First-principles data

[DFT (r2SCAN)] CuV2Te4 (space group Pm): C11 = 87.0 GPa, C12 = 33.3 GPa, C13 = 29.9 GPa, C22 = 80.3 GPa, C23 = 35.6 GPa, C33 = 91.3 GPa
[r²SCAN+rVV10] BaSrCuGa (space group R3m): heat of formation = -0.24 eV/atom
[hybrid DFT (HSE06)] Ca3Al2As4 (space group C2/c), V on Al's site: charge-state transition level (0/−) referenced to the VBM = 0.95 eV, charge-state transition level (0/−) under the CBM = 0.78 eV, charge-state transition level (−/2−) referenced to the VBM = 1.69 eV, charge-state transition level (−/2−) under the CBM = 0.04 eV
[DFT (PBEsol)] HfPt7 (space group I4/mmm): bulk elastic modulus = 267 GPa
[r²SCAN+rVV10] non-crystalline Si0.69Y0.31O1.342N0.335 (remark: a learned potential made the glass): vibrational specific heat (harmonic, T = 100 K) = 0.214 kJ/(kg K), vibrational specific heat (harmonic, T = 150 K) = 0.335 kJ/(kg K), vibrational specific heat (harmonic, T = 200 K) = 0.435 kJ/(kg K), vibrational specific heat (harmonic, T = 250 K) = 0.517 kJ/(kg K), vibrational specific heat (harmonic, T = 300 K) = 0.583 kJ/(kg K), vibrational specific heat (harmonic, T = 400 K) = 0.681 kJ/(kg K)
[HISS+SOC] IrInO4 (space group P2/c), (001) surface, 7.9 Å film (remark: doubtful): calculated direct band gap = 1.649 eV
[hybrid DFT (HSE06)] zinc-blende InP, Cd at the In position: spin magnetic moment in the -1 charge state = 0 μB
[r²SCAN with HSE06's shift] non-crystalline As38Ge27Se35 (remark: a learned potential made the glass; this method failed a lab check: Tauc gap, between like materials): calculated Tauc-plot optical bandgap = 1.139 eV